With DFT-r2SCAN, we obtain for ScPt2Al4 in Pnma, #62 a unit cell volume (28 atoms) of 465.9 Å³ and a volume per atom of 16.64 Å³.